First-principles data

- KBi3O4F2 [Cm, no. 8]: r²SCAN volume of the unit cell (Z = 2) 351.2 Å³, volume per atom 17.56 Å³
- ZrNb5C4 [C2/m, no. 12]: LDA cell volume V 259.4 Å³, number of formula units Z 2
- Mg2Ga2Se5 [P-3m1]: LDA cell volume V (9 atoms) 205.0 Å³
- BaF2 [P4/nmm]: r²SCAN cell volume (Z = 2) 108.6 Å³
- AgGaSTe [I2_12_12_1, no. 24]: HISS unit-cell volume (16 atoms) 410.6 Å³
- Cd3Hg3Se2Te4 [Cm, no. 8]: PBEsol volume of the conventional unit cell 774.5 Å³, number of formula units Z 2
- NiCoTe3 [P-31m, no. 162]: r2SCAN+rVV10 unit cell volume 205.0 Å³, number of atoms in the cell 10
- ErHf2Ga4 [I4/mmm, no. 139]: MACE-MPA-0 (machine-learned potential) unit cell volume (Z = 2) 270.7 Å³, volume per atom 19.34 Å³
- Mg2LaSi2 [P4/mmm, no. 123]: PET-OMAD-S (machine-learned potential) conventional cell volume (Z = 1) 105.1 Å³, volume per atom 21.02 Å³
- Ge7Si3 [R3m, no. 160]: BEEF-vdW cell volume (hexagonal axes) 687.2 Å³, number of formula units Z 3
- SrAsO3 [C2/m, no. 12]: PBEsol unit-cell volume (Z = 4) 243.2 Å³, volume per atom 12.16 Å³
- Ni3O8 [R-3, no. 148]: r²SCAN volume of the conventional unit cell (hexagonal axes, 33 atoms) 301.2 Å³, volume per atom 9.128 Å³
- ZnSn3O4 [P4mm, no. 99]: rev-vdW-DF2 unit cell volume 141.4 Å³, number of formula units Z 1, volume per atom 17.68 Å³
- Na2ZrSO6 [R-3, no. 148]: PBEsol cell volume V (hexagonal axes, Z = 3) 305.4 Å³
- Hf2VTe6 [C2/m, no. 12]: r2SCAN+rVV10 unit cell volume (Z = 2) 538.4 Å³
- rhombohedral Bi2Te3: PBEsol cell volume (hexagonal axes) 504.8 Å³, number of atoms in the cell 15
- AlSbSiSe [P3m1, no. 156]: SCAN+rVV10 unit-cell volume 108.3 Å³, number of atoms in the cell 4
- La3Ni2Ge2 [Pbcm, no. 57]: PBEsol volume of the unit cell (Z = 4) 590.2 Å³
- Th2TiGeO8 [I-4m2]: r²SCAN unit cell volume 351.8 Å³, number of atoms in the cell 24, volume per atom 14.66 Å³
- Mg5Zn21Ga2Se28 [Cm]: r2SCANh conventional cell volume 2639 Å³, number of formula units Z 2
- perovskite SmNiO3 [Pnma, no. 62]: r2SCAN+U cell volume 219.0 Å³, number of formula units Z 4
- Cs3Li2GeAs3 [R32]: r2SCAN+rVV10 unit cell volume (hexagonal axes) 848.1 Å³, number of formula units Z 3, volume per atom 31.41 Å³
- CsCoVF6 [Imma, no. 74]: r2SCAN+U unit-cell volume (36 atoms) 571.3 Å³
- Tb2Co2Tl [C2/c, no. 15]: PBE cell volume V (20 atoms) 407.4 Å³